First-principles data

HSE06 run on Ge2 Si1 Sn1 (space group No. 25) finished: cell volume = 99.68 Å³, number of formula units Z = 1, volume per atom = 24.92 Å³
CHGNet 0.3.0 (machine-learned potential) run on face-centered cubic Cu finished: cell volume = 47.32 Å³, number of atoms in the cell = 4
r²SCAN+rVV10 run on Ge4 Sb2 Sn3 Te10 Zn11 (space group No. 119) finished: cell volume (Z = 2) = 1693 Å³
PBEsol run on tin oxide SnO2 (space group No. 15) finished: cell volume = 721.0 Å³, number of atoms in the cell = 48, volume per atom = 15.02 Å³